formula	space group	case	experiment	method	remark	heat of formation [eV per atom]
MnCrSe<sub>4</sub> (manganese chromium selenide)	C2/m, #12	-	-	r2SCAN+rVV10	-	-0.69
Mg2Cd2Hg2S4TeSe	Cm	2 + 2 superlattice	-	PBEsol	-	-0.64
WMoGe<sub>2</sub> (tungsten molybdenum germanide)	P-6m2, #187	-	-	PBEsol	-	0.01
farringtonite (tribasic magnesium phosphate)	-	-	formation enthalpy -3780.7 kJ/mol (farringtonite, 298 K)	HSE06	-	-2.76
Ag<sub>3</sub>WO<sub>3</sub>F<sub>3</sub>	R3, #146	-	-	r2SCAN	-	-1.65
TiCuAgZn intermetallic	F-43m, #216	-	-	r2SCAN	-	-0.04
Fr<sub>2</sub>ZrTe<sub>3</sub>O<sub>12</sub>	R-3m, #166	-	-	r2SCAN	-	-1.76
Au<sub>3</sub>Sn intermetallic	Cmcm, #63	-	-	SG4	doubtful: it includes the strain energy of another functional's geometry	-0.03
BeZnHgTe3	Cc	-	-	SCAN+rVV10	doubtful: it includes the strain energy of another functional's geometry	-0.32
Nb<sub>5</sub>C<sub>4</sub>N	R-3m, #166	-	-	SG4	-	-0.76
YPt<sub>2</sub>Zn<sub>9</sub> intermetallic	I4<sub>1</sub>/amd, #141	-	-	r2SCAN	-	-0.45
Ag<sub>4</sub>CaAs<sub>2</sub> (silver calcium arsenide)	R-3m, #166	-	-	TM	-	-0.31
Ca<sub>3</sub>Pt<sub>8</sub>Au intermetallic	R3m, #160	-	-	r2SCAN	-	-0.81
FeNi<sub>9</sub>Ga<sub>2</sub> intermetallic	P4/mmm, #123	-	-	r2SCAN	-	-0.23
BaMgAg<sub>2</sub>V<sub>2</sub>O<sub>8</sub>	P-3, #147	-	-	r2SCAN+D3(BJ)-ATM	-	-2.37
chalcopyrite lithium selenogallate	-	-	-	WC	doubtful: it includes the strain energy of another functional's geometry	-0.88
skutterudite rhodium triarsenide	-	-	-	rVV10	-	-0.36
Cd<sub>4</sub>IrAuIn<sub>2</sub> intermetallic	P-6m2, #187	-	-	vdW-DF-cx	doubtful: it includes the strain energy of another functional's geometry	-0.08
CuNbSe<sub>2</sub> (copper niobium selenide)	P6<sub>3</sub>mc, #186	-	-	r2SCAN	-	-0.70
Ta<sub>5</sub>Si (tantalum silicide)	Cmmm, #65	-	Ta5Si (phase not stated): formation enthalpy -135 kJ/mol (298 K)	r2SCAN	-	-0.16
LaCoB<sub>5</sub>O<sub>10</sub>	P2<sub>1</sub>/c, #14	-	-	r2SCAN+U	-	-2.77
Pb2Zn3CdO6	C2	-	-	PBEsol+D3(BJ)	-	-1.19
CdZn<sub>2</sub>Bi<sub>2</sub> intermetallic	P-3m1, #164	-	-	SevenNet-0 (machine-learned potential)	-	0.09
Rb<sub>3</sub>Tl<sub>3</sub>MgCl<sub>8</sub> (rubidium thallium magnesium chloride)	R-3m, #166	-	-	r2SCAN+rVV10	-	-1.81